Calculated properties

an optimally tuned hybrid (PBE-based, with a spin-orbit correction) gives MgN$_2$Zn$_2$ (P-3m1) a theoretical excess of the least direct gap over the band gap, by the optimally tuned hybrid of 0.00 eV.
an optimally tuned hybrid (PBE-based, with a spin-orbit correction) predicts that Cl$_6$Pb$_4$S (Cm) has a theoretical excess of the least direct gap over the band gap, by the optimally tuned hybrid of 0.05 eV.
an optimally tuned hybrid (PBE-based, with a spin-orbit correction) predicts that LiYF4 (I41/a) has a theoretical excess of the least direct gap over the band gap, by the optimally tuned hybrid of 0.00 eV.
an optimally tuned hybrid (PBE-based, with a spin-orbit correction) predicts that GeO$_6$Te$_2$ (P2$_1$/c) has a theoretical excess of the least direct gap over the band gap, by the optimally tuned hybrid of 0.08 eV.